DFT results

tetragonal Al1 In1 Li2 Te4 in No. 82 by AFQMC on cohesion (against r2SCAN+rVV10) → auxiliary-field quantum Monte Carlo correction to the cohesive energy -0.05 eV per atom
tetragonal Ag1 Mo1 Rb1 S4 in No. 82 by AFQMC on cohesion (against r2SCAN+rVV10) → auxiliary-field quantum Monte Carlo correction to the cohesive energy -0.07 eV per atom
monoclinic Al2 Cu1 N4 P1 in No. 7 by AFQMC on cohesion (against r2SCAN) → auxiliary-field quantum Monte Carlo correction to the cohesive energy 0.02 eV per atom
trigonal Li1 N1 O2 Sc2 in No. 164 by AFQMC on cohesion (against r2SCAN+rVV10) → auxiliary-field quantum Monte Carlo correction to the cohesive energy -0.20 eV per atom